Simulation summary

AcMnO<sub>2</sub>S (Cmcm, No. 63) | r²SCAN | unit cell volume: 367.8 Å³ | number of atoms in the cell: 20 | volume per atom: 18.39 Å³
MgSi<sub>3</sub>C<sub>2</sub>N<sub>2</sub> (Pmn2<sub>1</sub>, No. 31) | r²SCAN | conventional cell volume (Z = 2): 166.7 Å³
NaSr<sub>2</sub>Ta<sub>3</sub>O<sub>9</sub> (P-3c1, No. 165) | r²SCAN | cell volume V: 382.8 Å³ | number of formula units Z: 2 | volume per atom: 12.76 Å³
SrHfPt2 (Amm2) | LDA | cell volume V: 166.3 Å³ | number of atoms in the cell: 8
Hf<sub>4</sub>GaGe<sub>7</sub> (I-4m2, No. 119) | r²SCAN | cell volume (Z = 2): 423.8 Å³ | volume per atom: 17.66 Å³
Rb<sub>3</sub>Ti<sub>3</sub>O(PO<sub>4</sub>)<sub>3</sub>(P<sub>2</sub>O<sub>7</sub>) (Pca2<sub>1</sub>, No. 29) | vdW-DF3-opt2 | unit-cell volume (Z = 4): 1719 Å³ | volume per atom: 13.86 Å³
BiIn<sub>3</sub>Se<sub>6</sub> (P2<sub>1</sub>/m, No. 11) | r²SCAN | unit cell volume: 561.5 Å³ | number of atoms in the cell: 20
HfSeTe (P3m1, No. 156) | r2SCAN+rVV10 | unit cell volume (3 atoms): 84.13 Å³
VMo<sub>3</sub> (Fm-3m, No. 225) | GGA-PBEsol | volume of the conventional unit cell: 235.2 Å³ | number of atoms in the cell: 16
Zr<sub>2</sub>N (P4<sub>2</sub>/mnm, No. 136) | r²SCAN | cell volume V (Z = 2): 96.84 Å³ | volume per atom: 16.14 Å³
Cu2MgCl4 (P-42m) | MS-B86bl | unit cell volume (7 atoms): 164.2 Å³
La<sub>8</sub>IrSe<sub>4</sub>S<sub>3</sub> (R-3m, No. 166) | r2SCAN+rVV10 | unit cell volume (hexagonal axes, 48 atoms): 1300 Å³
BaMn2P2 (I4/mmm) | LAK | unit-cell volume: 224.8 Å³ | number of formula units Z: 2 | volume per atom: 22.48 Å³
KCrS2 (P-3m1) | HSE | conventional cell volume: 82.26 Å³ | number of formula units Z: 1
VCl<sub>3</sub>·6H<sub>2</sub>O (P2<sub>1</sub>/c, No. 14) | r2SCAN+rVV10 | volume of the conventional unit cell: 459.8 Å³ | number of formula units Z: 2 | volume per atom: 10.45 Å³
Hf3PdNi2 (P4/mmm) | r2SCAN+rVV10 | unit cell volume: 98.26 Å³ | number of formula units Z: 1 | volume per atom: 16.38 Å³
TlCdInCl<sub>6</sub> (P312, No. 149) | r²SCAN | unit cell volume: 274.4 Å³ | number of atoms in the cell: 9 | volume per atom: 30.49 Å³
Sn<sub>2</sub>Ge<sub>5</sub>Si (Pmm2, No. 25) | GGA-PBEsol | volume of the unit cell: 202.1 Å³ | number of atoms in the cell: 8
Ba<sub>2</sub>ZrTiS<sub>6</sub> (P-3m1, No. 164) | PET-OMAD-S (machine-learned potential) | unit-cell volume: 233.3 Å³ | number of atoms in the cell: 10
BaPbSn<sub>2</sub>O<sub>6</sub> (P4/mmm, No. 123) | GGA-PBEsol | unit cell volume: 137.6 Å³ | number of formula units Z: 1 | volume per atom: 13.76 Å³
MgTiNi<sub>2</sub>Bi<sub>2</sub> (R3m, No. 160) | GGA-PBEsol | volume of the unit cell (hexagonal axes, 18 atoms): 337.4 Å³ | volume per atom: 18.74 Å³
GeHf<sub>5</sub>N<sub>8</sub> (F-43m, No. 216) | GGA-PBEsol | cell volume V: 705.9 Å³ | number of atoms in the cell: 56 | volume per atom: 12.61 Å³
Nb<sub>4</sub>VGe (Amm2, No. 38) | GGA-PBEsol | volume of the conventional unit cell (12 atoms): 195.2 Å³
CsLaSTe (R3m) | WC | cell volume (hexagonal axes, Z = 3): 434.6 Å³